First-principles data

Compound	Space group	Functional	Other spins edge below the valence band top [eV]	Other spins edge above the conduction band bottom [eV]
Rb4LaNp3Se8	R-3m	r2SCAN+rVV10	1.55	0.35
rhombohedral ZnMn3Cr8S16 (zinc manganese chromium sulfide)	R3m, #160	r2SCAN	0.14	0.03